DFT results

[r2SCAN+rVV10] monoclinic GdCCl [C2/m, monoclinic]: Vzz at the Cl nucleus = -1.14 ×10²¹ V/m², η of the EFG at Cl = 0.96, absolute value of the nuclear quadrupole coupling constant of chlorine = 2.25 MHz, highest nuclear quadrupole resonance frequency of chlorine = 1.29 MHz
[HSE06+SOC] Bi4Nb2O11 [P-1], electrons: Seebeck coefficient α for a doping density of 1e+18/cm³ at 300 K = -631 μV/K, Seebeck coefficient α for a doping density of 1e+19/cm³ at 300 K = -433 μV/K, Seebeck coefficient α for a doping density of 1e+20/cm³ at 300 K = -236 μV/K, Seebeck coefficient α for a doping density of 1e+21/cm³ at 300 K = -52 μV/K
[r²SCAN] triclinic SrPdVO5 [P-1, triclinic], at 600 K: cubic-to-harmonic force ratio in percent at classical thermal displacements = 22, four-phonon scattering as a percentage of all scattering of heat-carrying phonons = 14, Wigner coherence term as a percentage of total κL = 22
[r²SCAN] tetragonal Zr2NbZn [P4/mmm, tetragonal]: nearest-neighbour Zr–Zn distance = 2.93 Å, nearest-neighbour Zr–Nb distance = 2.94 Å